formula	space group	theory	result
MgV2(PO4)2(OH)2	#2	r2SCAN+U	Mg-site V_zz -0.77 ×10²¹ V/m²; magnesium electric field gradient (EFG) asymmetry parameter 0.81; unsigned quadrupole coupling constant (QCC) of Mg 3.69 MHz; highest ν_NQR(Mg) 1.01 MHz; H-site V_zz 3.76 ×10²¹ V/m²; hydrogen electric field gradient (EFG) asymmetry parameter 0.06
AgNb2Se2S4	#12	r2SCAN+rVV10	Ag-site V_zz 10.7 ×10²¹ V/m²; silver electric field gradient (EFG) asymmetry parameter 0.07; Nb-site V_zz 6.52 ×10²¹ V/m²; niobium electric field gradient (EFG) asymmetry parameter 0.68; unsigned quadrupole coupling constant (QCC) of Nb 50.5 MHz; highest ν_NQR(Nb) 8.09 MHz
CuAlW2O8	P2/c	r²SCAN	Cu-site V_zz 1.28 ×10²¹ V/m²; copper electric field gradient (EFG) asymmetry parameter 0.45; unsigned quadrupole coupling constant (QCC) of Cu 6.81 MHz; highest ν_NQR(Cu) 3.52 MHz; Al-site V_zz -1.10 ×10²¹ V/m²; aluminum electric field gradient (EFG) asymmetry parameter 0.54
K2CaThS4	#10	r2SCAN+rVV10	Ca-site V_zz 1.10 ×10²¹ V/m²; calcium electric field gradient (EFG) asymmetry parameter 0.20; unsigned quadrupole coupling constant (QCC) of Ca 1.08 MHz; highest ν_NQR(Ca) 0.231 MHz; Th-site V_zz 19.1 ×10²¹ V/m²; thorium electric field gradient (EFG) asymmetry parameter 0.78
Cr2BeB2	#127	r²SCAN	Cr-site V_zz -1.88 ×10²¹ V/m²; chromium electric field gradient (EFG) asymmetry parameter 0.69; unsigned quadrupole coupling constant (QCC) of Cr 6.81 MHz; highest ν_NQR(Cr) 3.66 MHz; Be-site V_zz -0.09 ×10²¹ V/m²; beryllium electric field gradient (EFG) asymmetry parameter 0.00
Pd3Cu	#44	r²SCAN	Cu-site V_zz 0.87 ×10²¹ V/m²; copper electric field gradient (EFG) asymmetry parameter 0.23; unsigned quadrupole coupling constant (QCC) of Cu 4.61 MHz; highest ν_NQR(Cu) 2.33 MHz
Rb2KScBr6	#14	r2SCAN+rVV10	Rb-site V_zz -1.74 ×10²¹ V/m²; rubidium electric field gradient (EFG) asymmetry parameter 0.20; unsigned quadrupole coupling constant (QCC) of Rb 5.63 MHz; highest ν_NQR(Rb) 2.83 MHz; K-site V_zz 0.47 ×10²¹ V/m²; potassium electric field gradient (EFG) asymmetry parameter 0.39
Hf3Ir2CuAl3	P-62m	r²SCAN	Cu-site V_zz 3.92 ×10²¹ V/m²; copper electric field gradient (EFG) asymmetry parameter 0.00
CrPaSe4	#15	r²SCAN	Cr-site V_zz -0.90 ×10²¹ V/m²; chromium electric field gradient (EFG) asymmetry parameter 0.23; unsigned quadrupole coupling constant (QCC) of Cr 3.25 MHz; highest ν_NQR(Cr) 1.64 MHz
Fe4CoB2P	#140	r²SCAN	Fe-site V_zz 2.24 ×10²¹ V/m²; iron electric field gradient (EFG) asymmetry parameter 0.49; Co-site V_zz 4.00 ×10²¹ V/m²; cobalt electric field gradient (EFG) asymmetry parameter 0.00; unsigned quadrupole coupling constant (QCC) of Co 40.6 MHz; highest ν_NQR(Co) 8.70 MHz
KLaZnS3	Pnma	r²SCAN	K-site V_zz 0.52 ×10²¹ V/m²; potassium electric field gradient (EFG) asymmetry parameter 0.16; unsigned quadrupole coupling constant (QCC) of K 0.757 MHz; highest ν_NQR(K) 0.380 MHz; La-site V_zz 6.91 ×10²¹ V/m²; lanthanum electric field gradient (EFG) asymmetry parameter 0.79
NaAgF5	C2/c	r²SCAN	Na-site V_zz 0.95 ×10²¹ V/m²; sodium electric field gradient (EFG) asymmetry parameter 0.18; unsigned quadrupole coupling constant (QCC) of Na 2.39 MHz; highest ν_NQR(Na) 1.20 MHz; Ag-site V_zz -8.68 ×10²¹ V/m²; silver electric field gradient (EFG) asymmetry parameter 0.09
Cr4GaAl	#65	r²SCAN	Ga-site V_zz -1.18 ×10²¹ V/m²; gallium electric field gradient (EFG) asymmetry parameter 0.07; unsigned quadrupole coupling constant (QCC) of Ga 4.90 MHz; highest ν_NQR(Ga) 2.45 MHz; Al-site V_zz -0.74 ×10²¹ V/m²; aluminum electric field gradient (EFG) asymmetry parameter 0.04
YNiZn	#62	r²SCAN	Zn-site V_zz -3.23 ×10²¹ V/m²; zinc electric field gradient (EFG) asymmetry parameter 0.07; unsigned quadrupole coupling constant (QCC) of Zn 9.53 MHz; highest ν_NQR(Zn) 2.86 MHz
Pd6Cu5Ge	#71	r²SCAN	Ge-site V_zz -1.57 ×10²¹ V/m²; germanium electric field gradient (EFG) asymmetry parameter 0.67; unsigned quadrupole coupling constant (QCC) of Ge 7.44 MHz; highest ν_NQR(Ge) 1.19 MHz
Rh6ZnIn5	#65	r²SCAN	Zn-site V_zz 0.30 ×10²¹ V/m²; zinc electric field gradient (EFG) asymmetry parameter 0.82; unsigned quadrupole coupling constant (QCC) of Zn 0.877 MHz; highest ν_NQR(Zn) 0.239 MHz
Y6FeSe2	#189	r²SCAN	Fe-site V_zz -1.21 ×10²¹ V/m²; iron electric field gradient (EFG) asymmetry parameter 0.00; Se-site V_zz -3.56 ×10²¹ V/m²; selenium electric field gradient (EFG) asymmetry parameter 0.00
Y2Au2Al	#127	r²SCAN	Y-site V_zz 4.30 ×10²¹ V/m²; yttrium electric field gradient (EFG) asymmetry parameter 0.47; Al-site V_zz 1.27 ×10²¹ V/m²; aluminum electric field gradient (EFG) asymmetry parameter 0.00; unsigned quadrupole coupling constant (QCC) of Al 4.50 MHz; highest ν_NQR(Al) 1.35 MHz
Zn5In	#123	r²SCAN	In-site V_zz 6.72 ×10²¹ V/m²; indium electric field gradient (EFG) asymmetry parameter 0.00; unsigned quadrupole coupling constant (QCC) of In 125 MHz; highest ν_NQR(In) 20.9 MHz
tungsten digermanide (WGe2)	#62	r²SCAN	W-site V_zz -19.3 ×10²¹ V/m²; tungsten electric field gradient (EFG) asymmetry parameter 0.09
Hg2GeSe	Pmn21	r2SCAN+rVV10	Ge-site V_zz -5.28 ×10²¹ V/m²; germanium electric field gradient (EFG) asymmetry parameter 0.11; unsigned quadrupole coupling constant (QCC) of Ge 25.0 MHz; highest ν_NQR(Ge) 4.16 MHz; Se-site V_zz -7.55 ×10²¹ V/m²; selenium electric field gradient (EFG) asymmetry parameter 0.23
NiScPa2S5	#36	r²SCAN	Ni-site V_zz 3.21 ×10²¹ V/m²; nickel electric field gradient (EFG) asymmetry parameter 0.51; unsigned quadrupole coupling constant (QCC) of Ni 12.6 MHz; highest ν_NQR(Ni) 6.56 MHz; Sc-site V_zz 0.83 ×10²¹ V/m²; scandium electric field gradient (EFG) asymmetry parameter 0.70
Ni(BrO4)2·6H2O	P-3	r2SCAN+rVV10	Ni-site V_zz 0.156 ×10²¹ V/m²; nickel electric field gradient (EFG) asymmetry parameter 0.00; unsigned quadrupole coupling constant (QCC) of Ni 0.610 MHz; highest ν_NQR(Ni) 0.305 MHz; Br-site V_zz -0.22 ×10²¹ V/m²; bromine electric field gradient (EFG) asymmetry parameter 0.00
Y3Mg3RhPt2	P-62m	r²SCAN	Y-site V_zz 2.67 ×10²¹ V/m²; yttrium electric field gradient (EFG) asymmetry parameter 0.01; Mg-site V_zz -0.67 ×10²¹ V/m²; magnesium electric field gradient (EFG) asymmetry parameter 0.81; unsigned quadrupole coupling constant (QCC) of Mg 3.22 MHz; highest ν_NQR(Mg) 0.879 MHz
AgMo(SO4)2	#12	r2SCAN+U	S-site V_zz -2.91 ×10²¹ V/m²; sulfur electric field gradient (EFG) asymmetry parameter 0.26; unsigned quadrupole coupling constant (QCC) of S 4.88 MHz; highest ν_NQR(S) 2.47 MHz
Rb2(H3PO4)(SeO4)	#7	r²SCAN	P-site V_zz -4.62 ×10²¹ V/m²; phosphorus electric field gradient (EFG) asymmetry parameter 0.23; Se-site V_zz -2.85 ×10²¹ V/m²; selenium electric field gradient (EFG) asymmetry parameter 0.43
Cs6Au4H	#128	r²SCAN	H-site V_zz 0.08 ×10²¹ V/m²; hydrogen electric field gradient (EFG) asymmetry parameter 0.00; unsigned quadrupole coupling constant (QCC) of H 0.0053 MHz; highest ν_NQR(H) 0.004 MHz
Na2BaS2	#164	r2SCAN+rVV10	Na-site V_zz 0.084 ×10²¹ V/m²; sodium electric field gradient (EFG) asymmetry parameter 0.00; unsigned quadrupole coupling constant (QCC) of Na 0.212 MHz; highest ν_NQR(Na) 0.106 MHz; Ba-site V_zz 0.77 ×10²¹ V/m²; barium electric field gradient (EFG) asymmetry parameter 0.00
RbPbMgCl6	#163	r2SCAN+rVV10	Mg-site V_zz -0.134 ×10²¹ V/m²; magnesium electric field gradient (EFG) asymmetry parameter 0.00; unsigned quadrupole coupling constant (QCC) of Mg 0.642 MHz; highest ν_NQR(Mg) 0.193 MHz; Cl-site V_zz 9.97 ×10²¹ V/m²; chlorine electric field gradient (EFG) asymmetry parameter 0.72
CaNi4Si6	#121	r²SCAN	Ca-site V_zz 4.02 ×10²¹ V/m²; calcium electric field gradient (EFG) asymmetry parameter 0.00; unsigned quadrupole coupling constant (QCC) of Ca 3.96 MHz; highest ν_NQR(Ca) 0.849 MHz; Ni-site V_zz -1.57 ×10²¹ V/m²; nickel electric field gradient (EFG) asymmetry parameter 0.76
copper(II) tantalate (CuTa2O6)	#71	r2SCAN+U	Ta-site V_zz -29.5 ×10²¹ V/m²; tantalum electric field gradient (EFG) asymmetry parameter 0.24; unsigned quadrupole coupling constant (QCC) of Ta 2258 MHz; highest ν_NQR(Ta) 481 MHz
PtBr2Cl6	#15	r2SCAN+rVV10	Br-site V_zz 130 ×10²¹ V/m²; bromine electric field gradient (EFG) asymmetry parameter 0.03; unsigned quadrupole coupling constant (QCC) of Br 970 MHz; highest ν_NQR(Br) 485 MHz